{"compound": "Cu3S2Se", "space_group": "P-6m2, #187", "method": "PBEsol", "unit cell volume [Å³]": 207.6, "number of atoms in the cell": 12}
{"compound": "CaCsP", "space_group": "P4/nmm, #129", "method": "PET-OMat-S (machine-learned potential)", "volume of the unit cell (6 atoms) [Å³]": 212.7}
{"compound": "AlCo2Ta", "space_group": "P4/mmm, #123", "method": "r2SCAN", "cell volume V (4 atoms) [Å³]": 50.26}
{"compound": "CdHg3S2Te2", "space_group": "Cmm2, #35", "method": "MACE-MPA-0 (machine-learned potential)", "unit-cell volume [Å³]": 508.9, "number of formula units Z": 2}
{"compound": "Ag3BiO6", "space_group": "Cmmm, #65", "method": "SevenNet-l3i5 (machine-learned potential)", "volume of the unit cell [Å³]": 283.0, "number of atoms in the cell": 20}
{"compound": "As3CsMg4", "space_group": "P4/mmm, #123", "method": "PET-OMAD-S (machine-learned potential)", "unit cell volume [Å³]": 209.7, "number of formula units Z": 1, "volume per atom [Å³]": 26.21}
{"compound": "Ni2O5Sr3", "space_group": "Immm, #71", "method": "PBE", "cell volume (Z = 2) [Å³]": 278.8}
{"compound": "LaZn2Al2", "space_group": "I4/mmm", "method": "r2SCAN", "unit cell volume [Å³]": 201.1, "number of atoms in the cell": 10}
{"compound": "Hg2Nb3O14Tl3", "space_group": "R-3m, #166", "method": "r2SCAN", "cell volume V (hexagonal axes) [Å³]": 877.8, "number of atoms in the cell": 66, "volume per atom [Å³]": 13.30}
{"compound": "CdClI", "space_group": "C2/m, #12", "method": "rev-vdW-DF2", "cell volume [Å³]": 367.3, "number of formula units Z": 4}
{"compound": "CeCuGe2Ni", "space_group": "P4/nmm, #129", "method": "r2SCAN", "conventional cell volume (10 atoms) [Å³]": 169.1}
{"compound": "Ba2LaMnTe5", "space_group": "Cmc21, #36", "method": "r²SCAN+rVV10", "conventional cell volume (36 atoms) [Å³]": 1310, "volume per atom [Å³]": 36.38}
{"compound": "Ca2HSb", "space_group": "P4/nmm, #129", "method": "PET-MAD-S 1.6 (machine-learned potential)", "volume of the conventional unit cell (Z = 2) [Å³]": 182.6, "volume per atom [Å³]": 22.82}
{"compound": "NaZnBO3", "space_group": "C2/c", "method": "PBEsol", "volume of the unit cell (Z = 4) [Å³]": 242.0}
{"compound": "Ba3Nb4O15Pb2", "space_group": "P3m1, #156", "method": "MACE-MPA-0 (machine-learned potential)", "cell volume (Z = 1) [Å³]": 355.2}
{"compound": "CuPtSe2", "space_group": "P3m1, #156", "method": "r²SCAN+rVV10", "unit cell volume [Å³]": 77.36, "number of atoms in the cell": 4}
{"compound": "Ge3La3Pt", "space_group": "C2/m, #12", "method": "r2SCAN", "cell volume V (Z = 4) [Å³]": 708.4}
{"compound": "Cs3Te4V", "space_group": "P213, #198", "method": "r²SCAN+rVV10", "unit cell volume (32 atoms) [Å³]": 1438, "volume per atom [Å³]": 44.94}
{"compound": "Cu3NaO2", "space_group": "R-3m, #166", "method": "r²SCAN+U", "volume of the unit cell (hexagonal axes, Z = 3) [Å³]": 260.3}
{"compound": "B2 CdSc", "space_group": "Pm-3m, #221", "method": "PBEsol", "unit cell volume [Å³]": 42.34, "number of atoms in the cell": 2}
{"compound": "FeBi", "space_group": "P63/mmc", "method": "r2SCAN", "unit cell volume (4 atoms) [Å³]": 85.48}
{"compound": "Cl3Rb", "space_group": "P6222, #180", "method": "r2SCAN", "conventional cell volume (Z = 3) [Å³]": 379.3}
{"compound": "AuBi2Cs", "space_group": "P2/m, #10", "method": "r²SCAN+rVV10", "unit-cell volume (Z = 1) [Å³]": 148.5}
{"compound": "Mg4SeTe3", "space_group": "Pmm2, #25", "method": "PET-OMAD-S+D3(BJ) (machine-learned potential)", "unit-cell volume (8 atoms) [Å³]": 241.6}